Calculated properties

At the r2SCAN level, CrAl [#227] shows a mean atomic volume of 13.8 Å³/atom.

At the PBEsol level, MgZn6Se5Te2 [R3m] (+0.8% biaxial strain in the (0001) plane) shows a mean atomic volume of 24.8 Å³/atom.

At the r2SCAN level, ZrTi6Sn6 [#191] shows a mean atomic volume of 20.4 Å³/atom.

According to optB88-vdW, MgZn3TeS2Se [#38] has a mean atomic volume of 23.9 Å³/atom.

At the HSE06 level, Cs12Ag6Bi5AuCl36 [C2/m] shows a mean atomic volume of 32.5 Å³/atom.

According to SevenNet-0 (machine-learned potential), AgSn2Se3 [#71] (+2% biaxial strain in the (001) plane) has a mean atomic volume of 25.6 Å³/atom.

At the r²SCAN+rVV10 level, BiRuO5 [#4] shows a mean atomic volume of 13.9 Å³/atom.

At the r²SCAN+rVV10 level, La4Bi2AsN2 [#12] shows a mean atomic volume of 30.7 Å³/atom.

At the HSE06 level, MgHg2Zn3Te6 [#25] (at 2 GPa) shows a mean atomic volume of 30.5 Å³/atom.

At the PBEsol level, HgIn4Sb4Te [#160] shows a mean atomic volume of 34.7 Å³/atom.

At the r²SCAN+rVV10 level, YTaC2 [#166] shows a mean atomic volume of 13.1 Å³/atom.

According to r²SCANh, Rb2Li2BaNiAs2S2 [Pmma] has a mean atomic volume of 24.4 Å³/atom.